Simulation summary

## Al1 C1 Lu1 O1 (P6₃mc)
vdW-DF2 results
formation enthalpy: -1.95 eV/atom

## Ba1 Si1 Sr1(101) slab (Pnma), outermost layer Ba, subsurface Si, from the bulk band edges
HSE06 results
surface electron affinity χ: 2.01 eV

## aluminum fluoride (P4/nmm), Fᵢ
r²SCAN with HSE06 band edges results
ZPL position for electron capture by a center of charge 0: 6.24 eV
relaxation energy E_rel (electron capture, initial charge 0): 2.87 eV
E_em (radiative e⁻ capture, initial charge 0): 3.37 eV
PL band width W(300 K) for electron capture by the 0 state: 1.13 eV

## Ca1 Ir1 Si1 Sr1 (R3m)
r²SCAN+rVV10 results
electron occupation of the 5d subshell per iridium atom: 8.4
centre of gravity of the occupied Ir 5d states with respect to the Fermi energy: -2.89 eV
electron occupation of the 3p subshell per silicon atom: 3.2
centre of gravity of the occupied Si 3p states with respect to the Fermi energy: -3.37 eV

## zincblende indium phosphide (F-43m), Mg_In–Mg_In
r²SCAN results
E_rel (lowest found at r = 5.91 Å, q = -2, zero at the nearest pair): -0.09 eV

## Al1 Sb2 Zr1 (Amm2)
r²SCAN results
shortest Al–Sb distance: 2.68 Å
shortest Zr–Al distance: 2.94 Å

## B6 Ta1 V2 (P6/mmm)
r²SCAN results
electric field gradient (EFG) V_zz at tantalum nuclei: 6.87 ×10²¹ V/m²
EFG asymmetry parameter η at the Ta site: 0.00
magnitude of e²qQ/h at the Ta site: 527 MHz
highest NQR transition frequency for Ta: 113 MHz
electric field gradient (EFG) V_zz at vanadium nuclei: 2.16 ×10²¹ V/m²
EFG asymmetry parameter η at the V site: 0.00

## Ag1 Mg4 Pd1 Rh2 (R-3m)
r²SCAN results
free-carrier plasma energy without interband screening: 5.55 eV
lowest plasmon excitation energy: 13.84 eV
plasmonic quality factor −ε_1/ε_2 at 633 nm: 0.50
solar absorptance α_s (opaque): 35 %
daylight transmission at 10 nm thickness: 33 %
bandwidth of hyperbolic dispersion: 0.00 eV